Formula  Space group  Functional  Remark  Result
Tb₂CuS₂O₁₄Te₂  P-1, #2  r2SCAN+U  4f levels left out  energy above hull 0.0 meV/atom; density 5.45 g/cm³; net moment without 4f moments 0.00 μB per formula unit; formation energy with spin-orbit coupling -2.089 eV/atom
ReNaO₂F₄  P-42₁m, #113  r2SCAN+rVV10  -  energy above hull 0.0 meV/atom; cohesive energy 4.73 eV/atom; density 4.78 g/cm³; formation energy with spin-orbit coupling -2.420 eV/atom